Simulation summary

We ran HSE06 on InCu₂Y₂ (P4/mbm) (uniaxial strain ε = +2.4% along [110]) and found that its volume is 21.6 Å³ per atom. When CuAu-I AlInAs₂ is calculated with r2SCAN+rVV10, the volume is 25.2 Å³ per atom. We ran r²SCAN on InAg₃Ba₂ (Cm) and found that its volume is 29.2 Å³ per atom. We ran r²SCAN on CoNb₂Ge (P2₁/m) and found that its volume is 15.6 Å³ per atom. When NbTa₄C₄ (I4/m) is calculated with PBEsol, the volume is 12.0 Å³ per atom. When Ga₂CuPd (P4/mmm) is calculated with HSE06, the volume is 14.2 Å³ per atom. We ran r²SCAN on MgAgAs-type PtErSb and found that its volume is 23.2 Å³ per atom. When Ni₃CoSi₈ (Cmmm) is calculated with GFN1-xTB (tight binding), the volume is 14.5 Å³ per atom.